We ran r2SCANh on scheelite-type PbMoO₄ and found that its magnetic moment is 0.00 Bohr magnetons per atom.
We ran r2SCAN on AcPu₂N₄ (Fd3̄m, #227) and found that its magnetic moment is 1.00 Bohr magnetons per atom.
When Co₄Ir₃ (I4/mmm, #139) is calculated with r2SCAN, the magnetic moment is 0.00 Bohr magnetons per atom.
When Ag₃CuF₈ (C222, #21) is calculated with r2SCAN+U, the magnetic moment is 0.17 Bohr magnetons per atom.
We ran r2SCAN+U on SrTiO₂ (P4/nmm, #129) and found that its magnetic moment is 0.00 Bohr magnetons per atom.
When Zr₂NbGe₂ (P4/mbm, #127) is calculated with r2SCAN+rVV10, the magnetic moment is 0.00 Bohr magnetons per atom.
We ran r2SCAN on Fe₇Co₂Be₃ (Immm, #71) and found that its magnetic moment is 1.69 Bohr magnetons per atom.
When Cs₂CoCrSe₄ (Fddd, #70) is calculated with r2SCAN+rVV10, the magnetic moment is 0.00 Bohr magnetons per atom.